{"compound": "CuGeY2", "space_group": "P21/m, no. 11", "method": "r²SCAN", "occupation n_4p per Ge atom": 3.4, "occupied Ge 4p band center relative to the Fermi level [eV]": -2.40}
{"compound": "CsCuF4", "space_group": "I4/mcm, no. 140", "system": "holes", "method": "r²SCAN + spin-orbit coupling", "remark": "The holes are so heavy that they may hop rather than move in bands, which the calculation assumes", "Seebeck coefficient (1e+18 cm⁻³ doping, 600 K) [μV/K]": 866, "Seebeck coefficient (1e+19 cm⁻³ doping, 600 K) [μV/K]": 668, "Seebeck coefficient (1e+20 cm⁻³ doping, 600 K) [μV/K]": 470, "Seebeck coefficient (1e+21 cm⁻³ doping, 600 K) [μV/K]": 272}
{"compound": "La6RuSn2", "space_group": "P-62m, no. 189", "method": "r²SCAN", "average volume per atom [Å3/atom]": 31}
{"compound": "Gd6O12Se", "space_group": "R-3, no. 148", "method": "r²SCAN", "formation energy [eV per atom]": -3.1}
{"compound": "SI2O6", "space_group": "C2/c", "system": "interstitial Cu, in equilibrium with the phases into which the crystal would decompose", "method": "r²SCAN+rVV10 with HSE06 band edges", "remark": "further charges may be stable", "E_form (E_F at midgap) [eV]": 2.34}
{"compound": "Be8O11Rb6", "space_group": "P-1, no. 2", "method": "r²SCAN", "shortest Be–O bond length [Å]": 1.50, "shortest Rb–O bond length [Å]": 2.77}
{"compound": "Pd2TiZn", "space_group": "Pmmn, no. 59", "method": "r²SCAN", "EFG tensor eigenvalue V_zz for Ti [×10²¹ V/m²]": 0.65, "quadrupole asymmetry parameter for titanium": 0.70, "magnitude of e²qQ/h at the Ti site [MHz]": 3.90, "frequency of the uppermost Ti NQR line [MHz]": 0.793, "EFG tensor eigenvalue V_zz for Pd [×10²¹ V/m²]": 2.49, "quadrupole asymmetry parameter for palladium": 0.46}
{"compound": "Co2Ir", "space_group": "C2/m", "method": "r²SCAN", "elastic tensor component C44 [GPa]": 154, "elastic tensor component C55 [GPa]": 93.9, "elastic tensor component C66 [GPa]": 147, "elastic tensor component C15 [GPa]": 38.4, "elastic tensor component C25 [GPa]": -8.7, "elastic tensor component C35 [GPa]": -42.0}
{"compound": "CuAl (11-2) with a FeNi (100) overlayer", "method": "r²SCAN+rVV10", "separation work [J/m2]": 4.20, "minimum interfacial distance [Å]": 2.31, "work function of FeNi minus that of CuAl [eV]": 0.0356}
{"compound": "3R-calcium digermanide", "method": "TM", "computed band gap E_g [eV]": 0.0}
{"compound": "LaMg5Zn2", "space_group": "Immm", "method": "r²SCAN", "unscreened plasma energy of the conduction electrons [eV]": 5.04, "minimum principal-axis bare plasma energy ħω_p,min [eV]": 4.55, "lowest plasmon energy [eV]": 11.28, "plasmonic quality factor −ε_1/ε_2 at 633 nm": 0.69, "solar absorptance of an opaque sample [%]": 30, "fraction of daylight transmitted by a 10-nm-thick film [%]": 24}
{"compound": "FeMg14O16Sr", "space_group": "Pmmm, no. 47", "method": "r²SCAN+U", "B/G": 1.37, "longitudinal sound velocity [km s⁻¹]": 8.93, "transverse elastic wave velocity v_t [km s⁻¹]": 5.43, "Debye-averaged speed of sound [km s⁻¹]": 6.00, "characteristic Debye temperature Θ [K]": 829, "minimum lattice thermal conductivity [W/mK]": 2.4}
{"compound": "Au2InSb", "space_group": "P1, no. 1", "method": "GGA-PBEsol", "average volume per atom [Å3/atom]": 21}
{"compound": "VRuCoSi3", "space_group": "Pmm2", "method": "vdW-DF-cx", "mean density of states in a window of roughly ±0.2 eV centred on E_F [states/eV per atom]": 0.537}
{"compound": "AlB3N3Sb", "space_group": "R3m, no. 160", "method": "LAK", "remark": "doubtful: it includes the strain energy of another functional's geometry", "formation energy [eV per atom]": -0.2}
{"compound": "Fe (100) with a LaSe (100) overlayer, coincidence cell 2", "method": "r²SCAN+rVV10", "separation work [J/m2]": 1.63, "minimum interfacial distance [Å]": 2.31, "work function of LaSe minus that of Fe [eV]": -1.62}